crystal & symmetry & case & theory & remark & result & measured \\
\hline
langasite-type Al$_{3}$Ca$_{3}$NbO$_{14}$Si$_{2}$ & - & mobile electrons & r2SCAN with spin–orbit coupling & - & maximum power factor divided by relaxation time at 300 K 14 ×10¹⁰ W/(m K² s); maximum power factor divided by relaxation time at 600 K 15 ×10¹⁰ W/(m K² s); maximum power factor divided by relaxation time at 900 K 13 ×10¹⁰ W/(m K² s) & - \\
InLi$_{2}$Pd & F$\bar{4}$3m, #216 & - & r2SCAN meta-GGA & - & unscreened intraband plasma energy 7.34 eV; lowest volume plasmon energy E$_{p}$ 6.99 eV; localised surface plasmon Q factor (−ε$_{1}$/ε$_{2}$) for 633 nm light 3.9; percentage of solar radiation absorbed by an opaque slab 18 %; VLT (10 nm film) 60 %; ⟨ε$_{2}$^inter⟩ (800–2500 nm) 23 & - \\
As$_{2}$Se$_{3}$SiY$_{6}$ & C2/m, #12 & - & r2SCAN meta-GGA & - & reflectivity (450 nm) 29 %; reflectivity (550 nm) 27 %; reflectivity (633 nm) 28 %; reflectivity (650 nm) 28 % & - \\
Rb$_{2}$TeO$_{3}$ (rubidium tellurite) & C2/m, #12 & - & r2SCAN meta-GGA & - & band gap pressure coefficient -22.1 meV/GPa; calculated slope of E$_{g}$ versus the natural logarithm of volume 0.50 eV; calculated direct-gap volume deformation potential a$_{V}$ 0.19 eV; hydrostatic bulk modulus 22.5 GPa & - \\
F$_{4}$MnV & Cmmm, #65 & - & r2SCAN+U and HSE06 & - & frequency ω of the strongest infrared-active mode 400 cm^-1; integrated molar absorption coefficient of the strongest IR band 402 km/mol; total intensity of the IR-active modes 1422 km/mol; highest polar longitudinal optical phonon frequency 532 cm^-1 & - \\
Nb$_{2}$O$_{5}$ (niobium(V) oxide) & I$\bar{4}$, #82 & - & HSE06 hybrid DFT & - & calculated E$_{g}$^dir 3.91 eV; calculated SOC-corrected band gap 3.74 eV; volumetric mass density 4.63 g/cm³; ΔE vs. competing phases 5 meV atom⁻¹ & Nb2O5 (orthorhombic, Pbam): band gap 3.5 eV; Nb2O5 (phase not stated): band gap 3.4 eV (approximate), density 4.55 g/cm³ \\
Hg2ZnSe2Br2 & C2 & - & r2SCAN meta-GGA & - & volume per atom 30.8 Å³ per atom & - \\
HfZn$_{5}$ & Cmmm, #65 & - & r2SCAN meta-GGA & - & volume per atom 15.4 Å³ per atom & - \\
AgH$_{6}$InRu & P312, #149 & - & DFT-LDA & - & ΔH$_{f}$ 0.00 eV atom⁻¹ & - \\
SrMgSn & Pnma & (100) surface, 8.1 Å film & MACE-MPA-0 (machine-learned potential) & - & E$_{surf}$ 0.77 J/m2 & - \\
MnNiZn$_{2}$ & Fm$\bar{3}$m, #225 & - & r2SCAN meta-GGA & - & intraband plasma frequency 6.57 eV; root-mean-square Fermi velocity 7.65 ×10⁵ m/s; bulk resistivity × electron mean free path 9.13 ×10⁻¹⁶ Ω m²; spin polarization of the current 54 % & - \\
Nb$_{5}$Pd$_{2}$Ta$_{2}$ & P$\bar{1}$, #2 & - & r2SCAN meta-GGA & - & reflectivity (450 nm) 57 %; reflectivity (550 nm) 61 %; reflectivity (633 nm) 65 %; reflectivity (650 nm) 66 % & - \\
Cu$_{6}$S$_{4}$Tl & I4/mmm, #139 & - & r2SCAN meta-GGA & - & Tl 6s electron count per atom (filled states) 1.9; DOS-weighted average of E − E$_{F}$ over occupied Tl 6s states -5.10 eV; Tl 6p electron count per atom (filled states) 0.9; Cu 3d electron count per atom (filled states) 9.7; DOS-weighted average of E − E$_{F}$ over occupied Cu 3d states -2.40 eV; S 3p electron count per atom (filled states) 4.9 & - \\
Cs2Zn3S4 & Ibam & - & r2SCAN+rVV10 & - & bulk modulus B$_{0}$ 36 GPa & - \\
Ca$_{3}$Cu$_{2}$Mg$_{2}$Sb$_{4}$ & P$\bar{3}$m1, #164 & temp. 300 K & r2SCAN+rVV10 & - & median phonon MFP for thermal transport 23 nm; κ-weighted median phonon speed 2.3 km/s; median relaxation time τ of the heat carriers 11 ps & - \\
Rb3Ac2BiS6 & C2/m & Bi on Ac's site & r2SCAN+rVV10 with HSE06 band edges & further charges may be stable & ε(0/4−) − E$_{v}$ 2.98 eV; E$_{c}$ − ε(0/4−) 0.78 eV & - \\
Cu$_{2}$Gd & Imma, #74 & - & r2SCAN meta-GGA & - & NN Cu–Cu separation 2.48 Å; d$_{NN}$(Gd–Cu) 2.96 Å & - \\
MgHgGe2As4 & I-4 & +2.4% uniaxial strain along [001] & r2SCANh & - & volume per atom 24.9 Å³ per atom & - \\
BiSe$_{6}$Sn$_{3}$ & P2$_{1}$/m, #11 & - & r2SCAN+rVV10 & - & interlayer spacing in the crystal 8.97 Å; shortest interlayer contact 3.31 Å & - \\
KLi$_{2}$NaO$_{8}$S$_{2}$ & P2$_{1}$2$_{1}$2$_{1}$, #19 & - & r2SCAN meta-GGA & - & m$_{e}$*[010] 0.58 mₑ; m$_{e}$*[100] 0.59 mₑ; c-axis electron effective mass 0.64 mₑ & - \\
SrIF (strontium fluoroiodide) & P4/nmm, #129 & - & r2SCAN+rVV10 shifted to the HSE06 gap & - & energy at which direct absorption first reaches 1 per micrometre 5.72 eV; calculated blueshift of the absorption onset from the bandgap 0.19 eV; energy at which direct absorption first reaches 10 per micrometre 6.05 eV; direct optical absorption coefficient α at λ = 589 nm 0.00 per μm; theoretical maximum power conversion efficiency of a 0.5 μm thick solar cell from direct absorption 0.0 % & - \\
Ag$_{3}$Mg$_{2}$Sc$_{2}$Zn & P$\bar{4}$m2, #115 & - & r2SCAN meta-GGA & - & Sc 3d contribution to N(E$_{F}$) in states per eV per Sc atom 1.44; Ag 4d contribution to N(E$_{F}$) in states per eV per Ag atom 0.058; Zn 3d contribution to N(E$_{F}$) in states per eV per Zn atom 0.011 & - \\
Br$_{6}$CsNp & R$\bar{3}$m, #166 & - & r2SCAN+U & - & largest local spin moment inside an integration sphere 2.50 Bohr magnetons & - \\
film of SiO$_{2}$(110) (I$\bar{4}$2d) on rhombohedral CaCN$_{2}$(01$\bar{1}$2) & - & - & r2SCAN+rVV10 with HSE06 band edges & - & hole barrier from SiO$_{2}$ into CaCN$_{2}$ -2.94 eV; electron barrier from CaCN$_{2}$ into SiO$_{2}$ 0.04 eV & - \\
CdMg$_{5}$S$_{6}$ & C2/m, #12 & S interstitial ($\mathrm{S_{i}}$), under the most favorable growth conditions for the defect & r2SCAN with HSE06 band edges & - & energy of formation for net charge +2 with the electron chemical potential at the VBM 1.54 eV; energy of formation for net charge +1 with the electron chemical potential at the VBM 1.62 eV; energy of formation for net charge 0 with the electron chemical potential at the VBM 2.12 eV; energy of formation for net charge -1 with the electron chemical potential at the VBM 5.83 eV; energy of formation for net charge -2 with the electron chemical potential at the VBM 8.80 eV & - \\
CaCuLaNi & Amm2, #38 & - & r2SCAN meta-GGA & metallic, and in good metals electrons carry most of the heat & κ$_{e}$ (Wiedemann–Franz, 300 K) 15 W m-1 K-1; bulk modulus divided by modulus of rigidity 2.66; speed of sound (longitudinal) 3.61 km/s; sound velocity v$_{T}$ (shear mode) 1.81 km/s; average acoustic velocity 2.03 km/s; Debye temperature 211 K; κ$_{min}$ 0.49 W m-1 K-1 & - \\
hexagonal zirconium monoxide & - & - & r2SCAN with spin–orbit coupling & The undoped crystal's own electrons and holes change the coefficient by 10 μV/K or more up to 10²⁰ per cm³ at 300 K, up to 10²¹ at 600 K and up to 10²¹ at 900 K, and the second set's often at heavier doping and lower temperature too. Those values hang on the overlap, and on giving electrons and holes the same relaxation time. r2SCAN can close a real gap. HSE06 gives these bands no gap & Seebeck coefficient S (undoped, DOS scattering, 300 K) -77 μV/K; Seebeck coefficient S (undoped, DOS scattering, 600 K) -75 μV/K; Seebeck coefficient S (undoped, DOS scattering, 900 K) -60 μV/K & - \\
ordered Sc$_{0.25}$Ga$_{0.75}$N & Cm, #8 & N vacancy ($\mathrm{V_{N}}$), Wyckoff position 2a (0.06, 0, 0.71) & DD-RSH-CAM & further charges may be stable & acceptor ionization energy (0/−) 3.62 eV; E$_{c}$ − ε(0/−) 0.13 eV & - \\
Ga$_{6}$YZr$_{2}$ & P6/mmm, #191 & - & r2SCAN meta-GGA & - & mean Y Bader volume 15.6 Å^3; mean Zr Bader volume 16.5 Å^3; mean Ga Bader volume 19.8 Å^3 & - \\
C$_{12}$H$_{11}$NO$_{7}$ & P$\bar{1}$, #2 & - & r2SCAN+rVV10 shifted to the HSE06 gap & - & energy at which direct absorption first reaches 1 per micrometre 3.64 eV; calculated blueshift of the absorption onset from the bandgap 0.04 eV; energy at which direct absorption first reaches 10 per micrometre 3.86 eV; direct optical absorption coefficient α at λ = 589 nm 0.00 per μm; theoretical maximum power conversion efficiency of a 0.5 μm thick solar cell from direct absorption 0.7 % & - \\
alpha-titanium aluminum carbide 312 & - & temp. 300 K & r2SCAN meta-GGA & - & median speed of the phonons responsible for heat conduction along the easiest heat-flow direction 2.8 km/s; median heat-carrier lifetime in the most thermally conductive direction 14 ps & - \\
Al$_{2}$GaGe$_{2}$RhSc$_{3}$ & Amm2, #38 & - & r2SCAN meta-GGA & - & elastic tensor component C$_{44}$ 69.6 GPa; elastic tensor component C$_{55}$ 98.5 GPa; elastic tensor component C$_{66}$ 97.7 GPa & - \\